First-principles data

[r²SCAN] GeSi (P-3m1): minimum Si–Si interatomic distance = 2.38 Å, distance between the nearest germanium and silicon atoms = 2.41 Å
[r²SCAN with HSE06 band edges] M-HoTaO4, Ho vacancy defect, growth conditions most conducive to defect formation: formation energy ΔEf with the Fermi level at the center of the bandgap = 1.82 eV
[PET-MAD-S 1.6 (machine-learned potential)] SrBaSb (I4/mmm): elastic stiffness constant C44 = 21.20 GPa, Poisson's ratio (Voigt–Reuss–Hill average) = 0.209, aggregate compressional wave velocity VP = 3.398 km/s, S-wave velocity of the polycrystalline material = 2.060 km/s, ΘD (elastic) = 199.2 K
[r²SCAN] HfCrCo4 (F-43m, no. 216): electronic density of states N(EF) with SO coupling = 1.22 per eV per atom, cohesive energy including spin-orbit coupling = 4.80 eV atom⁻¹
[r²SCAN] La3Pd2B2N3 (I4/mmm, no. 139): N(EF) = 0.38 per eV per atom
[r²SCAN] TaRuPt2 (P4/mmm, no. 123): average Ta Bader charge = 1.70 e, average Ru Bader charge = -0.18 e, average Pt Bader charge = -0.76 e
[r²SCAN] Hf2Mn3Ir (R-3m, no. 166) (remark: not the ground state; without LO-TO splitting): highest phonon wavenumber at q = 0 (without LO–TO splitting) = 367 cm^-1
[r²SCAN] Cu2NiGeSe4 (C2, no. 5): cell volume per atom = 21.0 Å^3/atom
[r²SCAN] Sc3Ga4Al2 (C2/m, no. 12): ρλ along the worst axis = 24.1 ×10⁻¹⁶ Ω m²
[r²SCAN] Ba3MgGa4 (Pmmn, no. 59): cell volume per atom = 31.1 Å^3/atom
[r²SCAN] Zr6AgAu (I4/mmm, no. 139): ε′(633 nm) = -9.3, imaginary part of the dielectric constant at a wavelength of 633 nm = 27
[r²SCAN] Sc5ZrRh4 (P4/mmm, no. 123), Ti substituting for Sc (site 1 of 3), 1-in-20 replacement: D(E) averaged from about 0.4 eV below to about 0.4 eV above EF = 0.676 states/eV per atom
[GGA-PBEsol] Al2TaNbO8 (Pnc2, no. 30), at 12 gigapascals: cell volume per atom = 9.6 Å^3/atom
[HSE] Sr3Ag2Zn2Sb4 (P-3m1, no. 164): D(E) averaged from about 0.4 eV below to about 0.4 eV above EF = 0.043 states/eV per atom
[GGA-PBEsol] K2Na2MgZn3P4 (Fmm2), +3% uniaxial strain along [100] (remark: without LO-TO splitting): highest phonon wavenumber at q = 0 (without LO–TO splitting) = 336 cm^-1
[r²SCAN+rVV10] a-ZrO2–HfO2–Nb2O5–SrO (40.7 mol% ZrO2, 29.4 mol% HfO2, 13 mol% Nb2O5, 16.9 mol% SrO) (remark: a learned potential made the glass): minimum thermal conductivity at 300 K (Cahill-Pohl model) = 0.91 W/m·K, Cahill minimum lattice thermal conductivity κ_min at high temperature = 1.0 W/m·K, longitudinal sound speed cL = 5.03 km/s, shear wave velocity = 2.63 km/s